DFT results

Formula  Symmetry  Case  Theory  Remark  Result
ordered ZnSiAs1.5P0.5  C2, #5  -  HSE06 with spin–orbit coupling  -  intrinsic S(900 K) along the σ_max axis -14 uV/K; S (undoped, second-best conducting axis, 900 K) -156 uV/K; thermopower S at 900 K (undoped, direction of third-highest electrical conductivity) -134 uV/K
Na1 O7 P2 Ti1  P2_1/c, #14  -  r2SCAN+U  -  absolute value of eQV_zz/h at the titanium nucleus 50.1 MHz; highest pure quadrupole resonance frequency of titanium 10.0 MHz
Ba2 F10 Mg3  C2/m, #12  -  r2SCAN meta-GGA  -  ε_inf 2.24; frequency of the lowest-lying optic mode at the zone centre 52 cm⁻¹; top of the phonon spectrum at Γ with the LO–TO correction applied 570 cm⁻¹
Ni3 Rh1 Zr8  P422, #89  -  HSE06 hybrid DFT  -  formation enthalpy -0.38 eV per atom
Ga4 Mn3 Re1 Si4  I4mm, #107  -  DFT (PBEsol)  -  polycrystalline shear wave velocity 4.023 km s⁻¹; Debye temperature derived from elastic moduli 570.6 K
Co1 Mn1 Sn2  P6/mmm, #191  spin-parallel state  r2SCAN meta-GGA  doubtful: the run may have ended in a false, metastable or unconverged electronic or spin state  magnetic moment per atom 0.64 μB per atom
B1 O9 Tb3 W1  P6_3, #173  -  r2SCAN meta-GGA  -  dominant Raman mode frequency 841 cm⁻¹; percentage of the total Raman spectral area in the strongest line 24; scattering efficiency of the most intense Raman band 120 ×10⁻⁹ per cm per sr; Raman efficiency summed over all modes 500 ×10⁻⁹ per cm per sr; mean ε_∞ 4.13
In1 Li5 O4  C2/m, #12  -  WC  -  formation enthalpy -1.78 eV per atom
C5H14Cl4N3Sb  P-1  -  r2SCAN+rVV10  -  rate of change of the band gap with pressure -111 meV/GPa; calculated band-gap deformation potential dE_g/d ln V 1.32 eV; calculated direct band gap deformation potential ∂E_g,dir/∂ln V 1.01 eV; B 11.9 GPa
Al2 La1 O6 Sc1  Imm2, #44  under biaxial strain of +1.6% in the (001) plane, other dimensions fixed  vdW-DF  -  electron band mass 1.79 m0
Ga6 O14 Sr5  P2_1/c, #14  -  r2SCAN meta-GGA  -  specific heat at constant volume at 298 K 0.455 kJ/(kg K)
NbPtAu  Cmcm  -  r2SCAN meta-GGA  -  C44 78.9 GPa; C55 51.5 GPa; C66 67.9 GPa
c-Si  -  Se_Si-Zn_Si  HSE06 hybrid DFT  at or just beyond a band edge in HSE06  charge-state transition level (0/−1) referenced to the VBM 1.23 eV; charge-state transition level (0/−1) under the CBM -0.09 eV
Mg1 Pt8 Sr3  R3m, #160  -  r2SCAN meta-GGA  -  ħω_p (intraband, unscreened) 3.99 eV; lowest principal unscreened plasma frequency 3.92 eV; lowest bulk plasmon energy 22.81 eV; negative of the ratio of the real to the imaginary part of the permittivity at 633 nm 0.35; solar absorptance of an opaque sample 39 %; visible light transmittance of a 10 nm film 27 %
chalcopyrite-type CuPN2  -  -  r2SCAN meta-GGA  -  modulus of rigidity (G) 108 GPa; Young's modulus (Y) 279 GPa
C1 Mn3 Nb3  I4_1md, #109  double counting: fixed, bands: pbesol, kelvin: 600  PBEsol+DMFT at 600 K with a fixed double counting, paramagnetic  -  E_g (DMFT, paramagnetic) 0.0 eV; largest dynamically screened local magnetic moment along a single axis in the paramagnetic phase (DMFT) 2.10 μB; largest equal-time local moment ⟨m_z²⟩^(1/2) from dynamical mean-field theory (DMFT) 2.83 μB
F4 Li1 O2 Tc1  P-42_1m, #113  -  r2SCAN+rVV10  -  convex hull distance ΔE_hull 0.0 meV atom⁻¹; energy of cohesion 4.46 eV per atom; D_calc 3.80 g/cc
Y2Rh3PtGa4  P-4m2  -  r2SCAN meta-GGA  -  ratio of absorption cross-section to particle volume for a small sphere suspended in water at wavelengths of 400 to 700 nm 20 μm²/μm³; ratio of absorption cross-section to particle volume for a small sphere suspended in water at wavelengths of 700 to 1350 nm 5.3 μm²/μm³
K3Na2SnP3  Cmce  K on Na's site, site 8d at 0.24 0 0  r2SCAN+rVV10 with HSE06 band edges  -  ZPL of the conduction-band-to-defect transition (initial charge state +1) 1.63 eV; structural relaxation energy after a defect of charge +1 captures an electron 0.40 eV; average phonon energy for electron capture in charge state +1 22 meV; lower bound on the Huang–Rhys factor S for electron capture in charge state +1 18.1; classical NMP barrier (e⁻ capture, initial charge state +1) 0.94 eV; PL peak position for radiative electron capture by the +1 charge state 1.23 eV
MoS2/ZrNBr vdW heterojunction  -  -  r2SCAN+rVV10 with HSE06 band edges  this method failed a lab check: barrier for holes  barrier height for holes going from ZrNBr to MoS2 -0.764 eV
NaHgCdF6  Pc  -  r2SCAN meta-GGA  -  electric field gradient V_zz at Na -0.92 ×10²¹ V/m²; electric field gradient asymmetry η at the sodium nucleus 0.53; absolute value of eQV_zz/h at the sodium nucleus 2.32 MHz; highest pure quadrupole resonance frequency of sodium 1.21 MHz; electric field gradient V_zz at Cd 7.39 ×10²¹ V/m²; electric field gradient asymmetry η at the cadmium nucleus 0.27
Ca1 Li4 Sb2  R-3m, #166  -  PET-MAD-S 1.6 (machine-learned potential)  -  lowest q = 0 optical phonon frequency ν_opt (minus sign if imaginary) 67.31 cm⁻¹
Bi3 La1 Mg3  P6_3/m, #176  -  r2SCAN+rVV10  -  electric field gradient V_zz at La -9.05 ×10²¹ V/m²; electric field gradient asymmetry η at the lanthanum nucleus 0.00; absolute value of eQV_zz/h at the lanthanum nucleus 45.1 MHz; highest pure quadrupole resonance frequency of lanthanum 9.66 MHz; electric field gradient V_zz at Mg 1.03 ×10²¹ V/m²; electric field gradient asymmetry η at the magnesium nucleus 0.56
(010) Na1 O4 Si1 Y1 surface  Pnma, #62  -  r2SCAN meta-GGA  -  surface formation energy 1.01 J m-2
Zr3PtCu2Al3  P-62m  (10-10) surface, 22.7 Å film  MACE-MPA-0 (machine-learned potential)  -  surface formation energy 1.89 J m-2
H2 Hf1 Se1  R3m, #160  under biaxial strain of -2.25% in the (0001) plane, other dimensions fixed  BLYP  -  calculated E_g 0.76 eV
Br2 Li5 N1  Immm, #71  electrons  r2SCAN with spin–orbit coupling  -  maximum S²σ/τ at 300 K 3.3 ×10¹⁰ W/(m K² s); maximum S²σ/τ at 600 K 13 ×10¹⁰ W/(m K² s); maximum S²σ/τ at 900 K 27 ×10¹⁰ W/(m K² s)
Sc3Se2S2  C2/m  -  r2SCAN+rVV10  -  D_calc 3.95 g/cc; E_hull (compound itself excluded from the hull) 15 meV atom⁻¹; energy of cohesion 5.56 eV per atom; total density of states (TDOS) at E_F 0.34 per eV per atom
Fm-3m TbAs(100) on R-3c AlF3(11-20)  -  -  r2SCAN+rVV10  this method failed a lab check: work of separation  work of separation 0.86 J m-2
C1 P1 Sc3  Cmcm, #63  -  r2SCAN meta-GGA  metallic, and in good metals electrons carry most of the heat  Pugh's ratio B/G 1.49; speed of sound (longitudinal) 7.81 km s⁻¹; shear sound velocity 4.65 km s⁻¹; Debye-averaged speed of sound 5.15 km s⁻¹; T_D 601 K; minimum lattice contribution to the thermal conductivity 1.5 W/m·K
Ge1 La2 Pd2  Immm, #71  -  r2SCAN meta-GGA  -  ρλ along the worst axis 47.0 ×10⁻¹⁶ Ω m²
Ba3 Cd1 O6 Ru1  R-3c, #167  -  r2SCAN meta-GGA  -  electron band mass 2.00 m0